Calculated properties

r2SCAN meta-GGA predicts that tetragonal Na4PuO5 (space group No. 87) has an energy above hull of 1 meV/atom, a cohesive energy of 4.44 eV/atom, a density of 5.39 g/cm³ and a formation energy with spin-orbit coupling of -2.313 eV/atom.
r2SCAN meta-GGA gives tetragonal SrCu2Zn4 (space group No. 139) a states at the Fermi level per eV per atom of its element (Sr 4d) of 0.56, a states at the Fermi level per eV per atom of its element (Cu 3d) of 0.082 and a states at the Fermi level per eV per atom of its element (Zn 3d) of 0.006.
r2SCAN meta-GGA predicts that tetragonal RbAuO (space group No. 139) has a bulk modulus of 31 GPa.
r2SCAN meta-GGA predicts that orthorhombic Y4PtS2 (space group No. 63) has an elastic constant (C44) of 36.9 GPa, an elastic constant (C55) of 46.0 GPa and an elastic constant (C66) of 59.9 GPa.
r2SCAN meta-GGA predicts that tetragonal YIn2Ga (space group No. 123) has a volume of 22.8 Å³ per atom.
DFT-LDA predicts that an As_Si center (site 3 of 3) in 5H-CaAlSi (space group No. 187) (1 out of 20) (remark: doubtful: it includes the strain energy of another functional's geometry) has a substitution energy of -0.63 eV.
vdW-DF predicts that cubic Li3VO4 (space group No. 215) has a formation energy of -2.68 eV per atom.
r2SCAN+rVV10 gives monoclinic AgZnInTe3 (space group No. 8) a hole mass (along b) of 0.17 m_e and a hole mass (along c) of 0.89 m_e.
G0W0@r2SCAN predicts that Tm2S3 (space group R-3c) (remark: 4f levels left out) has a least direct gap by G0W0 from r2SCAN of 4.45 eV and an excess of the least direct gap over the band gap by G0W0 from r2SCAN of 0.28 eV.
r2SCAN+rVV10 gives rhombohedral BaCaPdAl (space group No. 160) a unscreened plasma energy of free electrons of 3.50 eV, a least unscreened plasma energy over polarisations of 2.25 eV, a lowest plasmon of 8.20 eV, a plasmonic quality −ε1/ε2 at 633 nm of 1.4, a sunlight absorbed by an opaque piece of 35 % and a daylight through a 10 nm film of 54 %.
r2SCAN meta-GGA gives rhombohedral Ag6ZnGa8 (space group No. 148) a field gradient Vzz (Ag) of 3.22 ×10²¹ V/m², a field gradient's asymmetry (Ag) of 0.72, a field gradient Vzz (Zn) of 7.71 ×10²¹ V/m², a field gradient's asymmetry (Zn) of 0.00, a quadrupole coupling size (Zn) of 22.7 MHz and a highest NQR line (Zn) of 6.82 MHz.
r2SCAN+U+rVV10 gives MoHC2O3Cl6 (space group P-1) a field gradient Vzz (Mo) of 3.65 ×10²¹ V/m², a field gradient's asymmetry (Mo) of 0.63, a quadrupole coupling size (Mo) of 1.94 MHz, a highest NQR line (Mo) of 0.546 MHz, a field gradient Vzz (H) of 3.22 ×10²¹ V/m² and a field gradient's asymmetry (H) of 0.12.
r2SCAN meta-GGA gives Ge37Se57Te6 glass (remark: a learned potential made the glass) a static dielectric constant of 10.954.
r2SCAN meta-GGA predicts that tetragonal NbRh2Au (space group No. 123) has a mean interband ε2 from 800 to 2500 nm of 37.
r2SCAN meta-GGA predicts that ZrPt2Cu (space group Pmmn) has a states at the Fermi level per eV per atom of its element (Zr 4d) of 0.54, a states at the Fermi level per eV per atom of its element (Pt 5d) of 0.15 and a states at the Fermi level per eV per atom of its element (Cu 3d) of 0.095.
r2SCAN meta-GGA predicts that beta-SnF2 (space group No. 19) has a r2SCAN gap without the coupling of 3.67 eV.